GGA-PBE gives Hf₂SiN₄ (Cc) a volume of the conventional unit cell (28 atoms) of 333.9 Å³ and a volume per atom of 11.92 Å³.